Simulation summary

We ran GGA-PBEsol on In$_3$Ga$_5$Sb$_5$As$_3$ in Pmm2 and found that its spectral reflectance at 589 nm is 42.97 %, its refractive index at 589 nm is 4.093, its extinction coefficient at 589 nm is 1.664 and its extinction coefficient at 193 nm is 2.163.
We ran r²SCAN on K3LiSi4 in Pnma and found that its bulk modulus is 20 GPa.